Computed values

formula; space group; system; theory; lattice thermal conductivity within one 100 nm grain (a) [W/(m K)]; lattice thermal conductivity within one 100 nm grain (b) [W/(m K)]; lattice thermal conductivity within one 100 nm grain (c) [W/(m K)]
BiYO3; C2/c, no. 15; calculated at 600 K; r²SCAN; 1.3; 1.1; 1.2
ScKO2; R-3m, no. 166; calculated at 300 K; r²SCAN; 8.7; 8.7; 4.7
ErCsS2; R-3m, no. 166; calculated at 300 K; r2SCAN+rVV10; 3.5; 3.5; 1.9
La4O4Se3; Amm2, no. 38; calculated at 600 K; r²SCAN; 2.1; 2.6; 0.98
BeZn3O4; Pmn2_1, no. 31; calculated at 600 K; r²SCAN; 5.0; 4.5; 5.9
ordered inverse spinel MnMg2O4; -; calculated at 300 K; r2SCAN+U; 11; 11; 12